First-principles data

## Ni2AsP(0 0 1) (space group P2_1/c), slab: large
learned potential, on a structure that it relaxed and DFT didn't results
hydrogen adsorption energy predicted by a machine-learning interatomic potential on a structure optimised by the potential rather than by DFT: -0.22 eV
sulfur adsorption energy predicted by a machine-learning interatomic potential on a structure optimised by the potential rather than by DFT: -0.30 eV
adsorption energy of H relative to that of S from a machine-learned potential, on a structure relaxed with that potential rather than DFT: 0.08 eV